Computed values

Ba(ClO₄)₂ (barium perchlorate) in Fddd by r²SCAN shifted to the HSE06 gap → refractive index for 589 nm light polarised parallel to the a-axis 1.66, nb(589 nm) 1.67, refractive index n in the crystallographic c direction at λ = 589 nm 1.65
MoRhPt₄ in C2/m by DFT-r2SCAN → σ_abs/V for a small spherical nanoparticle in water at λ = 400–700 nm 7.9 μm²/μm³, σ_abs/V for a small spherical nanoparticle in water at λ = 700–1350 nm 2.4 μm²/μm³
RuSn in Pm3̄m by DFT-r2SCAN (remark: metallic, and in good metals electrons carry most of the heat) → ratio of bulk to shear moduli (K/G) 2.76, speed of longitudinal sound waves 5.08 km/s, sound velocity vT (shear mode) 2.51 km/s, average acoustic velocity 2.82 km/s, Debye temperature TD 329 K, minimum lattice thermal conductivity 0.87 W m⁻¹ K⁻¹
TlCuSe in P6₃/mmc, constrained to the KCuSe lattice by DFT-HSE06 → calculated minimum direct band gap 0.853 eV, optical transition energy (median) 3.855 eV
SmOsSi₃ in I4mm by DFT-r2SCAN → density of states at the Fermi energy 0.35 per eV per atom
TeSe₃O₉ in Cc by DFT-r2SCAN → frequency ω of the strongest infrared-active mode 601 cm⁻¹, integrated intensity of the strongest infrared absorption band 1521 km/mol, total infrared intensity 10461 km/mol, max. polar LO freq. 960 cm⁻¹
ScPdPtAu in I4̄m2 by DFT-r2SCAN (remark: metallic, and in good metals electrons carry most of the heat) → ratio of bulk to shear moduli (K/G) 2.58, speed of longitudinal sound waves 4.33 km/s, sound velocity vT (shear mode) 2.19 km/s, average acoustic velocity 2.45 km/s, Debye temperature TD 287 K, minimum lattice thermal conductivity 0.75 W m⁻¹ K⁻¹
Na₈GeSi₆O₁₈ in R3̄m by r²SCAN shifted to the HSE06 gap → refractive index at 589 nm (E ⊥ c) 1.58, refractive index n in the crystallographic c direction at λ = 589 nm 1.59
amorphous TiO2, Si on Ti's site, mean over sites by DFT-r2SCAN (remark: the same calculation in HSE06 failed its lab check; a learned potential made the glass) → (+/0) defect level above the top of the valence band 0.28 eV, (0/-) defect level above the top of the valence band 2.90 eV, (-/2-) defect level above the top of the valence band 3.04 eV
TlPd₂TiO₅ in Pmmm by DFT-r2SCAN → mean atomic volume 13 Å3/atom
Ta₂Ru in I4/mmm by DFT-r2SCAN → mean atomic volume 16 Å3/atom
LiAgMgSiSe3Te in P1 by DFT-PBEsol → average electron effective mass 0.20 m_0
Am (americium) in I4/mmm, neutral lattice vacancy, pure-element reservoirs, 32-atom supercell by DFT-PBEsol → E_f 1.4 eV
NaAg₂Br₄ in Imma by r²SCAN+rVV10 → unscreened plasma energy of the conduction electrons 2.01 eV, smallest principal Drude plasma energy ħω_p 1.48 eV, lowest bulk plasmon energy 1.80 eV, transparency bandwidth above the plasmon resonance 0.89 eV, opaque-surface solar absorptance α_sol 76 %, visible light transmittance of a 10 nm film 92 %
Pt7Ga2Sn in I4/mmm, 119Sn Mössbauer spectrum by DFT-r2SCAN → isomer shift (IS) at the Sn site relative to CaSnO₃ or SnO₂ 1.24 mm/s, Sn quadrupole splitting 0.15 mm/s, principal EFG component Vzz at the Sn site -1.77 ×10²¹ V/m², Sn quadrupolar asymmetry parameter ηQ 0.00
Fe5As in Cmmm by DFT-r2SCAN → real part of the dielectric constant at a wavelength of 633 nm -4.3, imaginary part of the relative permittivity at 633 nm 21